Task: estimate the r2SCAN and r2SCAN+rVV10 result for rhombohedral ordered Mg0.5Cd0.5Se [R3m, rhombohedral].
Answer: static dielectric constant ε0 8.0

Q: What does phonons alone in r2SCAN, at 300 K give for NbMoN [P4/nmm] (spin-orbit: if heavy)?
A: The phonon-limited electrical resistivity at 300 K (r2SCAN, including any spin-orbit correction) is 13.66 uOhm cm and the r2SCAN electron mean free path at 300 K, including any spin-orbit correction is 12.5 nm.

Q: What does HSE06 give for monoclinic CsRb2Ir3S6 [Cm, monoclinic] (-1% biaxial strain in the (001) plane)?
A: The calculated band-gap energy is 2.34 eV.

Q: What does r2SCAN give for trigonal CdPtPuO6 [P-31c, trigonal]?
A: The Pu 5f PDOS per atom integrated over occupied states is 4.8, the band center ε_5f − E_VBM of occupied Pu states is -1.92 eV, the O 2p PDOS per atom integrated over occupied states is 4.7 and the band center ε_2p − E_VBM of occupied O states is -3.42 eV.

Task: estimate the r2SCAN+U+rVV10 result for monoclinic Rb2TlCrBr6 [P2_1/c, monoclinic].
Answer: formation energy relative to the convex hull 29 meV per atom, ρ_calc 4.51 g/cm3 and formation energy per atom including spin-orbit coupling -1.368 eV/atom

Task: estimate the r2SCAN+rVV10 with HSE06 band edges result for Th on Ba's site in BaThBr6 [Pmma] (remark: further charges may be stable).
Answer: number of unpaired electrons in the +2 charge state 0.00 and number of unpaired electrons in the +1 charge state 1

Task: estimate the r2SCAN result for MgInAlS4 [I-4].
Answer: atomic volume 24.1 Å³/atom

Q: What does PBEsol+DMFT give for V2CrMoPt8 [Fmmm] (remark: not the ground state)?
A: The largest long-lived d-shell local moment in the paramagnetic state is 2.066 Bohr magnetons, the largest unscreened (instantaneous) d-shell local moment is 2.847 Bohr magnetons and the effective mass enhancement is 2.051.

Task: estimate the r2SCAN result for hexagonal LaAu2Al3 [P6/mmm, hexagonal].
Answer: colour parameter L* 82, a* -6, b* 2 and C* (CIELAB color) 6

Q: What does r2SCAN give for MgZrSe3 [Imma]?
A: The calculated Eg^dir is 1.18 eV.

Task: estimate the r2SCAN with HSE06 band edges result for the V_Ca defect in tetragonal ordered CaGe0.5Si0.5N2 [I-4, tetragonal] (site 2c at 0 0.5 0.25).
Answer: (-1/-2) defect level above the top of the valence band 1.05 eV and (-1/-2) defect level below the bottom of the conduction band 3.96 eV

Q: What does r2SCAN+rVV10 shifted to the HSE06 gap give for CuSn(NH3)2(OH)6 [P-1]?
A: The long-wavelength refractive index is 1.64, the electronic part of the relative permittivity (εel) is 2.69, the refractive index at a wavelength of 589 nm is 1.66, the long-wavelength Δn is 0.049, the birefringence (λ = 589 nm) is 0.055 and the Abbe value is 56.